MoP2O8 (space group #18) by r2SCAN and r2SCAN+rVV10 (remark: signs depend on the cell's orientation) -> ionic contribution to the Pockels coefficient r52 -1.14 pm/V, ionic contribution to the Pockels coefficient r41 -1.01 pm/V, ionic contribution to the Pockels coefficient r63 -0.03 pm/V
AlPS4 (space group I-4) by r²SCAN (remark: signs depend on the cell's orientation) -> ionic contribution to the Pockels coefficient r41 0.46 pm/V, ionic contribution to the Pockels coefficient r63 0.38 pm/V, ionic contribution to the Pockels coefficient r51 0.17 pm/V, ionic contribution to the Pockels coefficient r13 -0.02 pm/V
Mg2SiSe4 (space group #121) by r2SCAN and r2SCAN+rVV10 (remark: signs depend on the cell's orientation) -> ionic contribution to the Pockels coefficient r41 -0.05 pm/V, ionic contribution to the Pockels coefficient r63 0.25 pm/V